triclinic MnSb₂F₁₂ [P1̄, #2] was studied in DFT-PBE, where its volume of the conventional unit cell (15 atoms) equals 254.2 Å³ and its volume per atom equals 16.95 Å³.

Within BLYP, orthorhombic SrCd₂O₃ [Cmmm, #65] is found to have a cell volume of 212.5 Å³, a number of atoms in the cell of 12 and a volume per atom of 17.71 Å³.

Within DFT-PBEsol, rhombohedral Ga₃AlAs₄ [R3m, #160] is found to have a unit cell volume (hexagonal axes) of 546.6 Å³ and a number of atoms in the cell of 24.

NiSnO2Cl2 [Pmm2] was studied in DFT (LDA), where its conventional cell volume (Z = 1) equals 96.27 Å³.

hexagonal WMo₃N₄ [P6₃mc, #186] was studied in AM05, where its unit cell volume equals 158.0 Å³, its number of formula units Z equals 2 and its volume per atom equals 9.878 Å³.

half-Heusler TiPtSn was studied in r²SCAN+rVV10, where its unit cell volume equals 234.7 Å³ and its number of atoms in the cell equals 12.

Within r²SCAN+D3(BJ), rhombohedral BTe [R3̄m, #166] is found to have a volume of the conventional unit cell (hexagonal axes) of 247.9 Å³, a number of atoms in the cell of 12 and a volume per atom of 20.66 Å³.

tetragonal Sr₂ScAgO₄ [P4/mmm, #123] was studied in DFT-PBEsol, where its cell volume V equals 132.2 Å³, its number of formula units Z equals 1 and its volume per atom equals 16.52 Å³.

Within DFT-PBE, K4NaCl5 [C2/m] is found to have a volume of the unit cell (20 atoms) of 603.0 Å³.

monoclinic VTeCl₃OF₄ [Cm, #8] was studied in r²SCAN+rVV10, where its unit cell volume equals 364.2 Å³ and its number of formula units Z equals 2.

Within hybrid DFT (HSE06), monoclinic Ba₂MgZnAl [Cm, #8] is found to have a unit-cell volume (10 atoms) of 331.2 Å³.

hexagonal FeCo₃ [P6̄m2, #187] was studied in DFT-PBEsol, where its unit cell volume equals 42.01 Å³, its number of atoms in the cell equals 4 and its volume per atom equals 10.50 Å³.

trigonal Cd₅SnS₅Te [P3m1, #156] was studied in DFT (r2SCAN), where its unit-cell volume (12 atoms) equals 271.1 Å³.

HfNbO4 [C2/m] was studied in DFT (r2SCAN), where its unit cell volume equals 330.8 Å³ and its number of atoms in the cell equals 24.

Within DFT (r2SCAN), hexagonal CrSi₂ (chromium disilicide) [P6₄22, #181] is found to have a volume of the conventional unit cell of 104.3 Å³, a number of atoms in the cell of 9 and a volume per atom of 11.59 Å³.

Within DFT (r2SCAN), double perovskite Ba₂LuNbO₆ is found to have a volume of the unit cell of 592.4 Å³, a number of atoms in the cell of 40 and a volume per atom of 14.81 Å³.

CaMg5Bi3 [C2/c] was studied in DFT (r2SCAN), where its cell volume V (144 atoms) equals 4090 Å³ and its volume per atom equals 28.40 Å³.

monoclinic Pt₃Te₂ [C2/c, #15] was studied in DFT (r2SCAN), where its volume of the unit cell (20 atoms) equals 401.0 Å³.

CsNa2TaSe2S2 [Fmm2] was studied in hybrid DFT (HSE06), where its cell volume (Z = 4) equals 1008 Å³.

Cr3Pt [Pm-3m] was studied in DFT-PBEsol, where its unit cell volume (Z = 1) equals 49.07 Å³.

Within DFT (r2SCAN), Hg2Be4S3Se3 [P3m1] is found to have a cell volume V of 231.7 Å³ and a number of formula units Z of 1.

cooperite (platinum monosulfide) was studied in DFT (r2SCAN), where its unit cell volume equals 74.71 Å³ and its number of formula units Z equals 2.

Within rMS-RPBEl, La2W [I4/mmm] is found to have a volume of the conventional unit cell of 177.5 Å³ and a number of formula units Z of 2.

tetragonal MgPt₂In [I4/mmm, #139] was studied in PET-OMat-S (machine-learned potential), where its volume of the conventional unit cell equals 135.6 Å³ and its number of atoms in the cell equals 8.